chalcopyrite N2NaP (100) surface (space group I-42d)
functional: r2SCAN meta-GGA
surface formation energy: 1.76 J/m²

Al4AuY (space group Cmcm)
functional: r2SCAN meta-GGA
Y 4d orbital occupancy per atom: 2.4
EF-referenced center of mass of the occupied Y 4d partial DOS: -2.63 eV
Au 5d orbital occupancy per atom: 9.5
EF-referenced center of mass of the occupied Au 5d partial DOS: -6.76 eV
Al 3p orbital occupancy per atom: 2.2
EF-referenced center of mass of the occupied Al 3p partial DOS: -3.95 eV

Pd5Se2Sn, 2D sheet
functional: PBEsol+U
work function: 4.80 eV

BaMg9Pt2 (space group I41/amd)
functional: r2SCAN meta-GGA
absorption cross section per particle volume (C_abs/V) for a small sphere immersed in water, 400 to 700 nm: 22 μm²/μm³
absorption cross section per particle volume (C_abs/V) for a small sphere immersed in water, 700 to 1350 nm: 4.0 μm²/μm³

half-Heusler DyPtSb, Dy vacancy defect
functional: r2SCAN with HSE06 band edges
remark: 4f levels left out
acceptor ionization energy (0/-1): 0.01 eV
E_CBM - E(0/-1): 0.76 eV
E(-1/-2) - E_VBM: 0.05 eV
E_CBM - E(-1/-2): 0.73 eV
E(-2/-3) - E_VBM: 0.10 eV
E_CBM - E(-2/-3): 0.67 eV

Bi2Mg2Sr (space group P-3m1)
functional: r2SCAN+rVV10
strontium phonon band centre: 98 cm^-1
magnesium phonon band centre: 203 cm^-1
bismuth phonon band centre: 75 cm^-1

Tl2BeF4 (thallium fluoroberyllate) (space group Pnma)
functional: r2SCAN meta-GGA
thallium phonon band centre: 45 cm^-1
beryllium phonon band centre: 702 cm^-1
fluorine phonon band centre: 243 cm^-1

Ca3Rh4Ge4 (space group Immm)
functional: r2SCAN meta-GGA
interband ε2 at 3 eV: 8.6
interband ε2 at 5 eV: 4.7